Simulation summary

Ca$_2$Pd$_2$O$_5$ (P4$_2$/m, No. 84); r²SCAN; cell volume V (Z = 2) 232.9 Å³
WCoNi2Si5 (Imm2); PET-OMat-S (machine-learned potential); cell volume V (18 atoms) 246.0 Å³
ordered CuInTe$_{1.5}$S$_{0.5}$ (C2, No. 5); PET-OMAD-S (machine-learned potential); cell volume V 435.4 Å³; number of atoms in the cell 16
TiTaWAl (F-43m); GGA-PBEsol; cell volume V (16 atoms) 257.2 Å³
Be$_2$Ge$_2$P$_3$Sb (C2, No. 5); r²SCAN-L; cell volume V 308.3 Å³; number of formula units Z 2
TiIrHgAl (F$\bar{4}$3m, No. 216); r²SCAN+D3(BJ)-ATM; cell volume V 254.2 Å³; number of atoms in the cell 16; volume per atom 15.89 Å³
barium dichloride (P4/nmm, No. 129); r²SCAN; cell volume V (6 atoms) 182.4 Å³
trigermanium tetranitride (I$\bar{4}$3d, No. 220); PET-OMat-S+D3(BJ) (machine-learned potential); cell volume V 319.9 Å³; number of formula units Z 4
GeSi$_3$ (C2, No. 5); r²SCAN; cell volume V 303.2 Å³; number of formula units Z 4; volume per atom 18.95 Å³
Ag$_8$Zr (I4/mmm, No. 139); HSE; cell volume V 328.3 Å³; number of formula units Z 2
Ge$_3$As$_2$Se$_3$ (P2$_1$, No. 4); r²SCAN+rVV10; cell volume V (Z = 2) 398.1 Å³; volume per atom 24.88 Å³
selenium monosulfide (P1, No. 1); rVV10 (remark: doubtful: it relaxed to a cell whose proportions differ from the given one's by over 8%); cell volume V 151.7 Å³; number of formula units Z 3
ordered Hf$_{0.2}$Ti$_{0.8}$N (I4/m, No. 87); PET-OMat-S (machine-learned potential); cell volume V 201.9 Å³; number of atoms in the cell 20; volume per atom 10.10 Å³
CaRh$_3$GaGe (P$\bar{6}$m2, No. 187); PET-MAD-S 1.6 (machine-learned potential); cell volume V (Z = 1) 102.7 Å³
Ba3In2O5Cl2 (I4/mmm); r²SCAN+rVV10; cell volume V (Z = 2) 447.4 Å³; volume per atom 18.64 Å³
SnP$_2$S$_6$ (R3, No. 146); r²SCAN0; cell volume V (hexagonal axes, 27 atoms) 640.4 Å³; volume per atom 23.72 Å³
TiHfCAs (P3m1); r²SCAN; cell volume V 58.94 Å³; number of atoms in the cell 4
CuGeF6 (P-31c); GGA-PBEsol; cell volume V (16 atoms) 183.1 Å³; volume per atom 11.44 Å³
SrAg$_2$SiSe$_2$S$_2$ (C2, No. 5); r²SCAN; cell volume V 377.1 Å³; number of atoms in the cell 16; volume per atom 23.57 Å³
RbNbSe$_3$ (Cmc2$_1$, No. 36); r²SCAN; cell volume V 593.3 Å³; number of formula units Z 4; volume per atom 29.67 Å³
B$_3$Al$_4$As$_6$Sb (Imm2, No. 44); GGA-PBEsol; cell volume V 542.5 Å³; number of formula units Z 2; volume per atom 19.37 Å³
ScNi$_3$H (Pm$\bar{3}$m, No. 221); r²SCAN; cell volume V 51.20 Å³; number of formula units Z 1
SiGe (P4322); PET-OMat-S (machine-learned potential); cell volume V 175.6 Å³; number of atoms in the cell 8
MnGa (P21); r²SCAN; cell volume V 119.1 Å³; number of formula units Z 4